DFT results

trigonal C1 Ge1 Si2 (P3m1) was studied in GGA-PBE, where its unit cell volume equals 62.22 Å³, its number of formula units Z equals 1 and its volume per atom equals 15.55 Å³. Within r²SCAN, fcc Pt is found to have a unit cell volume (4 atoms) of 61.34 Å³. HgCd3Se2Te2 (Cmm2) was studied in PET-OMat-S (machine-learned potential), where its unit cell volume (16 atoms) equals 531.9 Å³ and its volume per atom equals 33.25 Å³. CdI2-type SnSe2 was studied in DFT-LDA, where its unit cell volume (Z = 1) equals 73.58 Å³. Within r2SCAN+rVV10, Os3AsP5 (Pmn21) is found to have a unit cell volume of 271.1 Å³, a number of atoms in the cell of 18 and a volume per atom of 15.06 Å³. orthorhombic La2 Ni2 Sn3 (Cmcm) was studied in r²SCAN, where its unit cell volume equals 656.3 Å³ and its number of formula units Z equals 4. Within GGA-PBEsol, hexagonal Au2 Cr1 (P63/mmc) (remark: not the ground state) is found to have a unit cell volume (6 atoms) of 98.52 Å³. cubic Pd1 Sc1 (Fm-3m) was studied in r²SCAN, where its unit cell volume equals 158.6 Å³ and its number of atoms in the cell equals 8. RuNi3 (I4/mmm) was studied in PET-OMat-S (machine-learned potential), where its unit cell volume equals 92.14 Å³ and its number of formula units Z equals 2. rhombohedral K6 Pd1 Si2 (R-3m) was studied in r²SCAN, where its unit cell volume (hexagonal axes, Z = 3) equals 945.8 Å³. Tc3NiP4 (Pm) was studied in r²SCAN, where its unit cell volume equals 105.8 Å³, its number of atoms in the cell equals 8 and its volume per atom equals 13.23 Å³. Within r2SCAN+rVV10, cubic Hg1 Mg3 Te4 (P-43m) is found to have a unit cell volume (8 atoms) of 269.4 Å³.